DFT results

compound & symmetry & functional & density of states within about 0.4 eV of the Fermi energy [states/eV per atom] \\
\hline
NbMo2 & Fd-3m & r²SCAN+rVV10 & 1.005 \\